First-principles data

Within r²SCAN+rVV10, CsRbPbSn in C2/c is found to have a magnetic moment of 0.00 μB per formula unit.

Within MGGAC, MnNi5Ga2 in Fmmm (remark: another spin order may be lower) is found to have a magnetic moment of 5.64 μB/formula unit.

Within DFT-r2SCAN, Ba3PbO4 in Pmn21 is found to have a net magnetisation of 0.00 μB per formula unit.

NF3·3HF in R-3 was studied in r²SCAN+rVV10, where its total magnetic moment equals 0.00 μB per formula unit.

Within DFT-r2SCAN, Y8NbPd7Bi8 in F-43m is found to have a net magnetisation of 0.00 μB per formula unit.

D023 MnPd3 was studied in DFT-r2SCAN, where its net moment equals 0.00 μB/formula unit.

Within DFT-r2SCAN, AcCoSi3 in I4mm is found to have a magnetic moment per formula unit of 0.00 μB.

Ba3Lu2O5Cl2 in I4/mmm was studied in optB86b-vdW, where its magnetic moment equals 0.00 μB/formula unit.

Li2PbI4 in P3m1 was studied in optB86b-vdW, where its total spin moment equals 0.00 μB/formula unit.

Within r²SCANh, silver tantalate in R-3c is found to have a total spin moment of 0.00 μB per formula unit.

RbGeIO6 in P312 was studied in DFT-r2SCAN, where its magnetic moment per formula unit equals 0.00 μB.

Tl2Nb3Se6 in P-62m was studied in DFT-r2SCAN, where its magnetic moment equals 0.00 μB per formula unit.